Simulation summary

Ti3Ag (#129) | DFT (r2SCAN) | density of states at the Fermi level: 1.04 per eV per atom
TiCu6Al6 (#71) | DFT (r2SCAN) | density of states at the Fermi level: 0.24 per eV per atom
LaFeHf2N4 (#63) | DFT (r2SCAN) | density of states at the Fermi level: 0.18 per eV per atom
LaY2Ni4Ga2 (#12) | DFT (r2SCAN) | density of states at the Fermi level: 0.67 per eV per atom
Y2FeSn6 (#65) | DFT (r2SCAN) | density of states at the Fermi level: 0.39 per eV per atom
MnZn4 (#12) | DFT (r2SCAN) | density of states at the Fermi level: 0.31 per eV per atom
Y2RuAl4Ge2 (#139) | DFT (r2SCAN) | density of states at the Fermi level: 0.37 per eV per atom
terbium diantimonide (#64) | r²SCAN+rVV10 | density of states at the Fermi level: 0.25 per eV per atom
Hf2NbZn2 (#12) | DFT (r2SCAN) | density of states at the Fermi level: 0.68 per eV per atom
ScZr4Ru (#12) | DFT (r2SCAN) | density of states at the Fermi level: 0.78 per eV per atom
TlAgCd2F8 (Pmmm) | DFT (r2SCAN) | density of states at the Fermi level: 0.11 per eV per atom
Ti2FeRh (#123) | DFT (r2SCAN) | density of states at the Fermi level: 0.65 per eV per atom
AuAlSn (#12) | DFT (r2SCAN) | density of states at the Fermi level: 0.29 per eV per atom
Sc3Fe4Si4 (#71) | DFT (r2SCAN) | density of states at the Fermi level: 0.62 per eV per atom
Fe2Ni5Cu (#139) | DFT (r2SCAN) | density of states at the Fermi level: 0.46 per eV per atom
NiV2Se5 (#63) | r²SCAN+rVV10 | density of states at the Fermi level: 0.22 per eV per atom